Simulation summary

r2SCAN+U gives CrPaOsO6 in P-31c an energy above hull of 212 meV/atom, a density of 9.08 g/cm³ and a formation energy with spin-orbit coupling of -2.398 eV/atom.
r2SCAN+rVV10 gives Fr2LiAcCl6 in Fm-3m an energy above hull of 27 meV/atom, a density of 4.68 g/cm³ and a formation energy with spin-orbit coupling of -2.505 eV/atom.
r2SCAN gives CuZn3O(PO4)2 in C2/m an energy above hull of 36 meV/atom, a cohesive energy of 4.63 eV/atom and a density of 4.66 g/cm³.
r2SCAN+U gives Li2VOF4 in Cc an energy above hull of 7 meV/atom and a density of 3.18 g/cm³.
r2SCAN+U gives Na2NiPdF8 in Cmmm an energy above hull of 76 meV/atom and a density of 3.83 g/cm³.
r2SCAN+U predicts that RbUV2O8 in P-3m1 has an energy above hull of 14 meV/atom and a density of 4.04 g/cm³.
r2SCAN predicts that BaCuInP2 in C2/m has an energy above hull of 63 meV/atom, a cohesive energy of 3.67 eV/atom and a density of 5.13 g/cm³.
r2SCAN gives Y2UO6 in Immm an energy above hull of 0.0 meV/atom, a cohesive energy of 7.16 eV/atom, a density of 7.57 g/cm³ and a formation energy with spin-orbit coupling of -3.767 eV/atom.